First-principles data

DFT (r2SCAN) run on SrMg16Al12 (space group I-43m) finished: K_0 = 53 GPa
DFT (r2SCAN) run on Ca3Al2(SeO3)6 (space group R-3c), at 300 K finished: phonon frequency at which cumulative κ_lat reaches 50% of the total = 51 cm-1, phonon frequency at which cumulative κ_lat reaches 90% of the total = 97 cm-1